With r2SCAN, we obtain for CoMgSn$_3$ (C2/m, #12) a CIE L* of 82, a color coordinate a* of 0.00, a b* of -2 and a C* value in CIELAB color space of 2.
Calculations on Ru$_2$Sc$_2$Y (P4/mbm, #127) with r2SCAN yield a CIE L* of 78, a color coordinate a* of 0.00, a b* of 0.00 and a C* value in CIELAB color space of 1.
Calculations on Mg$_3$NiPt$_2$Y$_3$ (P$\bar{6}$2m, #189) with r2SCAN yield a CIE L* of 82, a color coordinate a* of -5, a b* of 4 and a C* value in CIELAB color space of 6.
With r2SCAN, we obtain for Ca$_4$Ga$_2$Zn (R$\bar{3}$m, #166) a CIE L* of 76, a color coordinate a* of -3, a b* of -3 and a C* value in CIELAB color space of 4.
With r2SCAN, we obtain for LaRhPtP (P4/nmm) a CIE L* of 69, a color coordinate a* of -1, a b* of -3 and a C* value in CIELAB color space of 3.
Calculations on Cu$_2$Ga$_2$ScZn$_2$ (C2/m, #12) with r2SCAN yield a CIE L* of 80, a color coordinate a* of 2, a b* of 3 and a C* value in CIELAB color space of 3.
With r2SCAN, we obtain for S$_8$Y$_7$ (Fm$\bar{3}$m, #225) a CIE L* of 68, a color coordinate a* of 22, a b* of 74 and a C* value in CIELAB color space of 78.
With r2SCAN, we obtain for Ti6CN5 (C2/m) a CIE L* of 71, a color coordinate a* of 28, a b* of 29 and a C* value in CIELAB color space of 40.
With r2SCAN, we obtain for Co$_7$Fe$_9$ (Pm$\bar{3}$m, #221) a CIE L* of 77, a color coordinate a* of 2, a b* of 0.00 and a C* value in CIELAB color space of 2.
Calculations on AgAuCaSc (F$\bar{4}$3m, #216) with r2SCAN yield a CIE L* of 77, a color coordinate a* of 1, a b* of 10 and a C* value in CIELAB color space of 10.
With r2SCAN, we obtain for Cu$_6$Ni$_2$Pd (P$\bar{6}$m2, #187) a CIE L* of 84, a color coordinate a* of 1, a b* of 6 and a C* value in CIELAB color space of 6.
Calculations on MnPd$_7$ (Fm$\bar{3}$m, #225) with r2SCAN yield a CIE L* of 84, a color coordinate a* of 2, a b* of 5 and a C* value in CIELAB color space of 5.